Compound  Space group  Case  Method  Remark  Result
rhombohedral K$_2$BaSnI$_6$  R3  ε = +1.6% along [11-20], all other strain components zero  HSE06  -  lowest q = 0 optical phonon frequency ν$_{opt}$ (minus sign if imaginary) 28.87 cm-1
chalcopyrite MgGeP$_2$  -  temperature: 300, mass of: Mg, mass: 112.4  Boltzmann equation in r2SCAN+rVV10, with Mg's mass set to 112.4  -  coherence fraction κ$_C$/(κ$_P$ + κ$_C$) at room temperature from r2SCAN BTE calculations with one element's mass modified 0.68 %; relative weight of four-phonon processes in the scattering of heat-conducting phonons at room temperature after changing the mass of one atomic species (r2SCAN Boltzmann transport) 8.4 %; phonon mean free path at 50% cumulative lattice thermal conductivity at room temperature (BTE, r2SCAN, one element's mass changed) 335.2 nm; κ$_L$ along a at room temperature (BTE, r2SCAN, one element's mass modified) 17.04 W/(m K); r2SCAN lattice thermal conductivity κ$_{lat}$ in the b direction at room temperature from the Boltzmann transport equation with one element's mass altered 17.04 W/(m K); lattice thermal conductivity along the c axis at room temperature (BTE, r2SCAN, one element's mass modified) 17.24 W/(m K)
hexagonal Hf$_4$CuInC$_2$  P-6m2  -  r2SCAN  -  In quadrupolar coupling magnitude 462 MHz; maximum indium nuclear quadrupole resonance (NQR) frequency 76.9 MHz; principal EFG component V$_{zz}$ at the C site 0.22 ×10²¹ V/m²; η of the EFG at C 0.00
orthorhombic Cu$_2$SiSe$_3$  Cmc2$_1$  -  r2SCAN + spin-orbit coupling  The undoped crystal's own electrons and holes change the coefficient by 10 μV/K or more up to 10¹⁸ per cm³ at 900 K, and the second set's often at heavier doping and lower temperature too. Those values hang on the gap, and on giving electrons and holes the same relaxation time. r2SCAN usually makes a gap too narrow. HSE06 gives these bands a gap of 1.68 eV  Seebeck coefficient S$_a$ of the undoped material at 600 K -413 μV K⁻¹; Seebeck coefficient S$_a$ of the undoped material at 900 K -289 μV K⁻¹; S$_b$ (undoped, 600 K) -381 μV K⁻¹; S$_b$ (undoped, 900 K) -221 μV K⁻¹; undoped c-axis Seebeck coefficient at 600 K -552 μV K⁻¹; undoped c-axis Seebeck coefficient at 900 K -319 μV K⁻¹
hexagonal La$_2$RhAl$_3$  P6$_3$/mmc  -  r2SCAN  -  σ$_{abs}$/V for a small spherical nanoparticle in water at λ = 400–700 nm 13 μm²/μm³; σ$_{abs}$/V for a small spherical nanoparticle in water at λ = 700–1350 nm 4.4 μm²/μm³
YSi$_2$(001) (I4$_1$/amd)/MnPt(001) (P4/mmm) junction  -  -  r2SCAN+rVV10  -  interfacial work of separation 4.80 J/m2; minimum interfacial distance 2.39 Å; work function of YSi$_2$ minus that of MnPt -0.65 eV
AlLa₃S₇Zn  P6₃  -  r2SCAN  -  electronic dielectric constant 6.13; ε$_{ionic}$ 9.19; index of refraction 2.48; birefringence 0.091; reflectivity below the band gap 0.180; electronic polarizability α$_e$ 42.2 Å³ per formula unit
tetragonal La$_2$CuAu$_3$Ga$_4$  P-4m2  -  r2SCAN  -  crystal density 9.91 g/cm3
orthorhombic Sc$_5$AsS$_4$  Immm  -  SCAN+rVV10  -  density of states within about 0.2 eV of the Fermi energy 0.450 states/eV per atom
Fm-3m Pt(110) on F-43m SiGe(110), fit 2  -  -  r2SCAN+rVV10  -  minimum interfacial distance 2.28 Å; interface dipole 0.432 eV
orthorhombic La$_2$OSe$_2$  Pnma  -  r2SCAN+rVV10  -  hull distance 5 meV atom⁻¹; cohesive energy (E$_{coh}$) 6.23 eV per atom; crystal density 5.97 g/cm3
cubic LiRh$_2$Sn  Fm-3m  -  PBEsol  -  ΔE$_f$ -0.6 eV per atom
tetragonal Co$_2$ZnAl  P4/mmm  -  r2SCAN  -  unscreened free-electron (Drude) plasma energy 4.73 eV; smallest principal Drude plasma energy ħω_p 4.48 eV; lowest volume plasmon energy E$_p$ 17.49 eV; LSPR quality factor −ε′/ε″ (λ = 633 nm) 0.26; total solar absorptance of an opaque surface 45 %; luminous transmittance T$_{lum}$ for a 10 nm thin film 30 %
monoclinic Ca$_2$YTaO$_6$  Pc  -  r2SCAN  -  hull distance 15 meV atom⁻¹; cohesive energy (E$_{coh}$) 6.79 eV per atom; crystal density 5.68 g/cm3; DFT+SOC formation energy -3.458 eV per atom
monoclinic NbRh$_6$Pt$_2$  C2/m  -  r2SCAN  -  elastic constant C$_{11}$ 440 GPa; elastic constant C$_{12}$ 214 GPa; elastic constant C$_{13}$ 157 GPa; elastic constant C$_{22}$ 403 GPa; elastic constant C$_{23}$ 206 GPa; elastic constant C$_{33}$ 463 GPa
α-SnTe  -  valence-band holes  r2SCAN + spin-orbit coupling  The undoped crystal's own electrons and holes change the coefficient by 10 μV/K or more up to 10¹⁸ per cm³ at 300 K, up to 10¹⁹ at 600 K and up to 10²⁰ at 900 K, and the second set's often at heavier doping and lower temperature too. Those values hang on the gap, and on giving electrons and holes the same relaxation time. r2SCAN usually makes a gap too narrow. HSE06 gives these bands a gap of 0.23 eV  Seebeck coefficient at 600 K and a carrier concentration of 1e+20 cm⁻³ 154 μV K⁻¹; Seebeck coefficient at 600 K and a carrier concentration of 1e+21 cm⁻³ 69 μV K⁻¹
tetragonal HgBeS$_2$  I-42d  Li$_{Be}$  r2SCAN with HSE06 band edges  further charges may be stable  transition level (+3/-1) above E$_v$ 0.35 eV; transition level (+3/-1) below E$_c$ 2.15 eV
rhombohedral Ca$_3$MnBr$_8$  R-3m  -  r2SCAN+U+rVV10 shifted to the HSE06 gap  -  n$_{⊥c}$ (λ = 589 nm) 1.85; refractive index at 589 nm for light polarized along c 1.82
triclinic C$_{16}$H$_{18}$Cl$_2$N$_2$Pd  P-1  -  r2SCAN+rVV10  -  energy spacing of the two uppermost valence bands 0.01 eV
orthorhombic ordered K$_{0.75}$Na$_{0.25}$Br  Cmmm  -  r2SCAN+rVV10 shifted to the HSE06 gap  -  long-wavelength index of refraction 1.63; electronic dielectric constant 2.66; n(589 nm) 1.65; double refraction at long wavelengths 0.001; birefringence (λ = 589 nm) 0.001; ν$_d$ 38
orthorhombic Bi$_8$Ni$_8$O$_{23}$  Pmn2$_1$  -  r2SCAN  -  largest site-resolved magnetic moment 1.61 μ_B; μ$_{0M}$ 0.00 T; FM stabilisation energy against the most favourable competing order -37 meV per magnetic atom
alpha-AgGaO2  R-3m  -  r2SCAN  -  shear elastic modulus 49 GPa; Young's modulus (Y) 133 GPa
Ca2CuZn6  P-3m1  -  r2SCAN  -  PDOS(E$_F$) of calcium 3d orbitals per eV per atom of Ca 0.62; PDOS(E$_F$) of copper 3d orbitals per eV per atom of Cu 0.095; PDOS(E$_F$) of zinc 3d orbitals per eV per atom of Zn 0.007
Y2NiCu2  C2/m  -  r2SCAN  -  density of electronic states at ε$_F$ 0.58 per eV per atom